Computed values

rhombohedral Sc2GeTe (#166) / DFT (r2SCAN) / Te 5s electron count per atom (filled states): 1.7 / centre of gravity of the occupied Te 5s states with respect to the Fermi energy: -11.87 eV / Te 5p electron count per atom (filled states): 4.7 / centre of gravity of the occupied Te 5p states with respect to the Fermi energy: -3.48 eV
chalcopyrite ZnSiP2 / DFT (r2SCAN) (remark: signs depend on the cell's orientation) / piezoelectric charge coefficient d14: -0.2 pC/N / piezoelectric charge coefficient d36: -1.3 pC/N
monoclinic Cu2Ta4O11 (#9) / r2SCAN+U / computed direct gap Eg^dir: 2.17 eV
Ca3InN3 (Cmcm), (001) surface, ending in Ca3InN3 over Ca3InN3 / DFT (r2SCAN) / perpendicular relaxation of the outermost indium atoms away from the slab's central plane: 0.19 Å
rhombohedral CaSnF6 (#148) / DFT (r2SCAN) / electron band mass: 0.76 m₀
monoclinic In2SnSe4 (#9) / r2SCAN+rVV10 / net magnetic moment μ: 0.0 μB per atom
VW5Mo6 (Immm), (001) surface, 19.9 Å film / hybrid DFT (HSE06) (remark: doubtful: it includes the strain energy of another functional's geometry) / surface energy: 3.5 J m-2
monoclinic Ba4Te3S (#13) / r2SCAN+rVV10 / K/G: 1.74 / longitudinal elastic wave velocity (vl): 3.53 km/s / S-wave velocity VS: 2.02 km/s / Debye sound velocity vD: 2.24 km/s / Debye temperature θD: 194 K / lower limit of lattice thermal conductivity: 0.36 W m⁻¹ K⁻¹
K3Na(NO3)2 (P-3m1) / DFT (r2SCAN) / energy above the hull (EAH): 44 meV atom⁻¹ / atomisation energy per atom: 3.59 eV per atom / ρ: 2.41 g/cm^3
orthorhombic CaCd2 (#74) / DFT (r2SCAN) / volume: 26 Å3/atom
trigonal KFe3Mo2O11 (#150) / r2SCAN+U / shear elastic modulus: 16 GPa / Young's modulus: 42 GPa
Sr5Ge3 on InAlP2(001) / r2SCAN with HSE06 band edges (remark: this method failed its lab check) / n-type SBH: 1.03 eV / p-type SBH: 1.20 eV
tetragonal NdCu2Si2 (#139) / DFT (r2SCAN) / average interband ε2 from 800 to 2500 nm: 15.2 / volume-normalized absorption cross-section of a small spherical particle in water, averaged over λ = 700–1350 nm: 6.7 μm² per μm³ / volume-normalized absorption cross-section of a small spherical particle in water, averaged over λ = 400–700 nm: 15.0 μm² per μm³
tetragonal Sc2Rh4InGa (#123) / DFT (r2SCAN) / plasma frequency along the a axis: 3.0 eV / Drude plasma energy ħω_p in the c direction: 3.0 eV
La6Si2BiTe3 (C2/m) / r2SCAN+rVV10 / Fermi-level DOS projected onto Te 5p orbitals (per eV per Te atom): 0.044
Mg2ScZn (I4/mmm), (100) surface, 11.3 Å film / DFT (PBEsol) (remark: doubtful) / density of electronic states g(E) within roughly 0.2 eV on either side of the Fermi level: 0.773 states/eV per atom